Computed values

| Compound | Symmetry | System | Functional | Remark | Result |
|---|---|---|---|---|---|
| Sn2Mg2CaSr | P3m1, No. 156 | electrons as charge carriers | HSE06 with spin–orbit coupling | - | S (900 K, doping 1e+18 cm⁻³) -50 μV/K; S (900 K, doping 1e+19 cm⁻³) -51 μV/K; S (900 K, doping 1e+20 cm⁻³) -59 μV/K; S (900 K, doping 1e+21 cm⁻³) -59 μV/K |
| SrLiB3S6 | Cc, No. 9 | electrons as charge carriers | HSE06 with spin–orbit coupling | - | S (900 K, doping 1e+18 cm⁻³) -767 μV/K; S (900 K, doping 1e+19 cm⁻³) -569 μV/K; S (900 K, doping 1e+20 cm⁻³) -370 μV/K; S (900 K, doping 1e+21 cm⁻³) -170 μV/K |
| LaSe2 | P21/c, No. 14 | p-type transport | r²SCAN with spin–orbit coupling | The undoped crystal's own electrons and holes change the coefficient by 10 μV/K or more up to 10¹⁸ per cm³ at 600 K and up to 10¹⁹ at 900 K, and the second set's often at heavier doping and lower temperature too. Those values hang on the gap, and on giving electrons and holes the same relaxation time. r2SCAN usually makes a gap too narrow. HSE06 gives these bands a gap of 0.66 eV | S (900 K, doping 1e+18 cm⁻³) 202 μV/K; S (900 K, doping 1e+19 cm⁻³) 359 μV/K; S (900 K, doping 1e+20 cm⁻³) 259 μV/K; S (900 K, doping 1e+21 cm⁻³) 71 μV/K |
| RhNbGe | Pnma, No. 62 | p-type transport | HSE06 with spin–orbit coupling | - | S (900 K, doping 1e+18 cm⁻³) 15 μV/K; S (900 K, doping 1e+19 cm⁻³) 15 μV/K; S (900 K, doping 1e+20 cm⁻³) 17 μV/K; S (900 K, doping 1e+21 cm⁻³) 34 μV/K |
| Rh2Th | P63/mmc, No. 194 | p-type transport | r²SCAN with spin–orbit coupling | The undoped crystal's own electrons and holes change the coefficient by 10 μV/K or more up to 10²¹ per cm³ at 300 K, up to 10²¹ at 600 K and up to 10²¹ at 900 K, and the second set's often at heavier doping and lower temperature too. Those values, of which some even have their sign reversed, hang on the overlap, and on giving electrons and holes the same relaxation time. HSE06 gives these bands no gap | S (900 K, doping 1e+18 cm⁻³) -6 μV/K; S (900 K, doping 1e+19 cm⁻³) -6 μV/K; S (900 K, doping 1e+20 cm⁻³) -4 μV/K; S (900 K, doping 1e+21 cm⁻³) 14 μV/K |
| Ag2GeS3 | Cc | electrons | r²SCAN with spin–orbit coupling | The undoped crystal's own electrons and holes change the coefficient by 10 μV/K or more up to 10¹⁸ per cm³ at 900 K, and the second set's often at heavier doping and lower temperature too. Those values hang on the gap, and on giving electrons and holes the same relaxation time. r2SCAN usually makes a gap too narrow. HSE06 gives these bands a gap of 1.54 eV | S (900 K, doping 1e+18 cm⁻³) -401 μV/K; S (900 K, doping 1e+19 cm⁻³) -236 μV/K; S (900 K, doping 1e+20 cm⁻³) -96 μV/K |
| CaHfP2O8 | C2/m, No. 12 | electrons as charge carriers | HSE06 with spin–orbit coupling | - | S (900 K, doping 1e+18 cm⁻³) -706 μV/K; S (900 K, doping 1e+19 cm⁻³) -508 μV/K; S (900 K, doping 1e+20 cm⁻³) -313 μV/K; S (900 K, doping 1e+21 cm⁻³) -138 μV/K |
| Zn3Sb2 | C2/m, No. 12 | electrons as charge carriers | HSE06 with spin–orbit coupling | - | S (900 K, doping 1e+18 cm⁻³) -56 μV/K; S (900 K, doping 1e+19 cm⁻³) -74 μV/K; S (900 K, doping 1e+20 cm⁻³) -85 μV/K |